Calculated properties

- Cu2SiSe3(010) on top of ScPtSb(110): r²SCAN+rVV10 work of separation 1.19 J/m², shortest distance across 2.34 Å, interface dipole 0.68 eV
- ZnTe(110) on top of TlInTe2(110): r²SCAN+rVV10 work of separation 0.43 J/m², shortest distance across 2.78 Å, interface dipole 0.66 eV
- tetragonal HfO2(001) on top of GeAsSe(001): r²SCAN+rVV10 work of separation 0.49 J/m², shortest distance across 2.99 Å, interface dipole 0.78 eV
- La(001) on BaO-ended BaZrO3(001) (cubic perovskite structure): r²SCAN+rVV10 (remark: this method failed its lab check) work of separation 1.13 J/m², work of adhesion (at most twice the metal's surface energy) 1.13 J/m², contact angle 70 degrees
- BaSb2O6(10-11) on top of HfO2(010) [Pbca]: r²SCAN+rVV10 work of separation 1.95 J/m², shortest distance across 1.96 Å, interface dipole -0.44 eV
- HfRu(111) on top of Bi2Te3(0001): r²SCAN+rVV10 (remark: this method failed a lab check: work of separation) work of separation 2.46 J/m²
- Au(110) on top of RuIn3(101): r²SCAN+rVV10 (remark: this method failed a lab check: work of separation) work of separation 2.63 J/m²
- InGaZnO4(11-20) on top of hexagonal BN(0001): r²SCAN+rVV10 work of separation 0.40 J/m², shortest distance across 2.87 Å, interface dipole 0.36 eV
- FeSi(100) on top of YInO3(10-10): r²SCAN+rVV10 work of separation 2.11 J/m², shortest distance across 1.80 Å, interface dipole 1.68 eV
- Lu(0001) on top of Cu(100): r²SCAN+rVV10 work of separation 3.37 J/m², shortest distance across 2.56 Å, contact potential -1.01 eV
- ZrO2(111) (baddeleyite type) with a NiAl(110) overlayer: r²SCAN+rVV10 (remark: this method failed a lab check: a work of adhesion's change between two substrates) work of separation 1.16 J/m², work of adhesion (at most twice the metal's surface energy) 1.16 J/m², contact angle 115 degrees
- SrTl(100) on top of BaZnOS(010): r²SCAN+rVV10 (remark: this method failed a lab check: work of separation) work of separation 0.669 J/m²
- CoB(110) on top of TiN(100): r²SCAN+rVV10 work of separation 2.69 J/m², shortest distance across 1.50 Å, contact potential 2.48 eV
- Cu(111) on top of Ag3AsS3(11-20): r²SCAN+rVV10 (remark: this method failed a lab check: work of separation) work of separation 1.47 J/m²
- Mo2N(101) on top of CdZnTe2(100) [zincblende (110)]: r²SCAN+rVV10 (remark: this method failed a lab check: work of separation) work of separation 2.37 J/m²
- Fm-3m Cu(110) on P21/c LaTaO4(001): r²SCAN+rVV10 (remark: this method failed a lab check: work of separation) work of separation 1.00 J/m²
- Cu2SiS3(010) on top of SrMg2As2(0001): r²SCAN+rVV10 work of separation 0.87 J/m², shortest distance across 2.37 Å, interface dipole 1.95 eV
- KCl(100) on top of CsS(101), fit 2: r²SCAN+rVV10 work of separation 0.219 J/m², shortest distance across 3.23 Å, interface dipole 1.34 eV
- P63/mmc C(0001) on Cc Cu2SiS3(010): r²SCAN+rVV10 (remark: this method failed a lab check: work of separation) work of separation 0.270 J/m²
- CdSnP2(110) on top of AlInP2(112) [zincblende (110)], fit 3: r²SCAN+rVV10 work of separation 1.78 J/m², shortest distance across 2.34 Å, interface dipole 0.00 eV
- CsH(100) on top of cubic La2O3(110): r²SCAN+rVV10 work of separation 0.595 J/m², shortest distance across 2.50 Å, interface dipole -0.586 eV
- Fe3Al2Si4(010) on top of As2S3(010): r²SCAN+rVV10 (remark: this method failed a lab check: work of separation) work of separation 1.68 J/m²
- C-ended ζ-Fe2N-structured W2C(110) with an Os(0001) overlayer: r²SCAN+rVV10 work of separation 4.11 J/m², work of adhesion (at most twice the metal's surface energy) 4.11 J/m², contact angle 83 degrees, spacing 1.66 Å
- CaTiSiO5(100) on top of K2PtS2(001): r²SCAN+rVV10 work of separation 0.39 J/m², shortest distance across 2.65 Å, interface dipole 1.87 eV